At the r²SCAN+rVV10 level, AuIn2Bi (P-3m1) shows a unit cell volume (Z = 2) of 209.8 Å³ and a volume per atom of 26.22 Å³.

According to r2SCAN, FeCo4Ga5 (P4/mmm) (remark: doubtful) has a volume of the conventional unit cell (Z = 1) of 118.8 Å³.

According to LDA, trigonal NiCl2 (P-3m1) has a unit cell volume (3 atoms) of 53.94 Å³.

At the HSE06 level, monoclinic SrTa2S5O (Cm) shows a volume of the unit cell (18 atoms) of 403.4 Å³ and a volume per atom of 22.41 Å³.